PBEsol, quasi-harmonic to first order, at constant pressure, with the electrons' part, if any predicts that intermetallic CaPbSn (R3m, No. 160) has a constant-pressure heat capacity at 300 K calculated with PBEsol of 74.7 J/(mol K).
PBEsol, quasi-harmonic to first order, at constant pressure, with the electrons' part, if any gives Cu$_{2}$Al$_{2}$Si$_{3}$P$_{7}$ (C2, No. 5) a constant-pressure heat capacity at 300 K calculated with PBEsol of 294 J/(mol K).
PBEsol, quasi-harmonic to first order, at constant pressure, with the electrons' part, if any gives intermetallic ErTl$_{3}$ (Pm$\bar{3}$m, No. 221) a constant-pressure heat capacity at 300 K calculated with PBEsol of 104.4 J/(mol K).
PBEsol, quasi-harmonic to first order, at constant pressure, with the electrons' part, if any gives intermetallic LaMg$_{4}$Cu (P$\bar{6}$2m, No. 189) a constant-pressure heat capacity at 300 K calculated with PBEsol of 147.6 J/(mol K).
PBEsol, quasi-harmonic to first order, at constant pressure, with the electrons' part, if any gives intermetallic Yb$_{2}$TlPb$_{2}$ (Cmmm, No. 65) a constant-pressure heat capacity at 300 K calculated with PBEsol of 132.0 J/(mol K).
PBEsol, quasi-harmonic to first order, at constant pressure, with the electrons' part, if any gives intermetallic ErMgGa$_{3}$ (Imma, No. 74) a constant-pressure heat capacity at 300 K calculated with PBEsol of 124.0 J/(mol K).
PBEsol, quasi-harmonic to first order, at constant pressure, with the electrons' part, if any gives Li2CuZn3 (P-3m1) a constant-pressure heat capacity at 300 K calculated with PBEsol of 141.0 J/(mol K).